{"formula": "BBe2", "sg": "I4/mcm, tetragonal", "case": "plane: (0 0 1), along: 1 0 0", "xc": "r2SCAN meta-GGA", "ideal shear strength of the (001) planes along a [GPa]": 20.6, "shear strain at the peak stress [%]": 20}